DFT results

compound, space group, method, remark, result
Ga2CrO4, "P-3m1, No. 164", rVV10+SOC, another spin order may be lower, total magnetic moment per formula unit 3.39 μB
Co8Ir3Fe3, "Cmmm, No. 65", DFT (PBEsol), another spin order may be lower, magnetic moment per formula unit 19.90 μB
ScBa2RaS4Cl, "I4/mcm, No. 140", DFT (r2SCAN), -, total spin moment 0.00 μB per formula unit
WTiNa2O6, "R3, No. 146", hybrid DFT (HSE06), -, total spin moment 0.00 μB per formula unit
Au2Pd2AgNi, "P3m1, No. 156", DFT (PBEsol), -, magnetic moment 0.41 μB per formula unit
Ni2Lu4C5, "Pmm2, No. 25", DFT (r2SCAN), -, net moment 0.00 μB/formula unit
Ni3K2Si5O14, "P-1, No. 2", PBE+U, another spin order may be lower, magnetic moment per formula unit 6.0 μB
Zr3O, "Cmc2_1, No. 36", DFT (r2SCAN), -, total magnetic moment 0.00 μB per formula unit
Bi3AsTe6, R3m, r2SCAN+rVV10, -, total magnetic moment 0.00 μB/formula unit
NiCoBaSb2, "I-4m2, No. 119", hybrid DFT (HSE06), doubtful: it relaxed to a cell whose proportions differ from the given one's by over 8%; another spin order may be lower, total magnetic moment per formula unit 2.02 μ_B
Fe8Si, "I4/mmm, No. 139", DFT (r2SCAN), -, total spin moment 20.64 μB/formula unit
Ga2Ni2Cr, "P-3m1, No. 164", DFT (r2SCAN), -, total spin moment 0.00 μB per formula unit
W4VB3, "P4/mbm, No. 127", DFT (r2SCAN), -, net moment 0.00 μB/formula unit
BaBr2Cl4, "C2/m, No. 12", DFT (r2SCAN), -, net moment 0.00 μB/formula unit
CoAs2O4, "P2_1, No. 4", r2SCAN+U, -, net moment per formula unit 0.00 μB
Ir2LaAs2, "P4/nmm, No. 129", rev-vdW-DF2, -, total spin moment per formula unit 0.00 μB
Ac3Th6C7, P-3m1, r2SCAN+rVV10, -, total spin moment 0.93 μB per formula unit
RbNaMg2H6, P4/mmm, r2SCANh, -, magnetic moment per formula unit 0.00 μB
AuCuSe3S, "P2_1/m, No. 11", DFT (r2SCAN), -, total magnetic moment per formula unit 0.00 μB
Ag5Pt3, "R-3m, No. 166", DFT (r2SCAN), -, magnetic moment per formula unit 0.00 μB
Fe5Ir3, Cmmm, DFT (r2SCAN), -, total magnetic moment per formula unit 18.5 μ_B
Pt3Th, "I4/mmm, No. 139", DFT (r2SCAN), -, total magnetic moment per formula unit 0.00 μ_B
Sn2Fe13Ge, "P4/mmm, No. 123", DFT (r2SCAN), another spin order may be lower, total magnetic moment 33.68 μB per formula unit
AcSrNI2, "C2/m, No. 12", r2SCAN+rVV10, -, total spin moment 0.00 μB/formula unit
FeCr2B2, "Immm, No. 71", DFT (r2SCAN), -, magnetic moment 0.00 μB/formula unit
Hg5SeS4, "P3m1, No. 156", r2SCAN+rVV10, -, total magnetic moment 0.00 μB per formula unit
Co4Fe2VTi, "P4/mmm, No. 123", DFT (r2SCAN), -, total magnetic moment per formula unit 12.47 μ_B
GaSc8Te3, "Pm, No. 6", DFT (r2SCAN), -, total spin moment 0.30 μB per formula unit
stannite SnZnAg2S4, -, r2SCAN+rVV10, -, magnetic moment 0.00 μB/formula unit
NiFe3B2, "Fmm2, No. 42", DFT (r2SCAN), -, total magnetic moment 7.39 μB per formula unit
PbSiO3, "I-4, No. 82", DFT (r2SCAN), -, net magnetic moment 0.00 μB per formula unit
FeLa16O16Se3S8, "Cm, No. 8", DFT (r2SCAN), the magnetic order is undecided, magnetic moment 4.00 μB per formula unit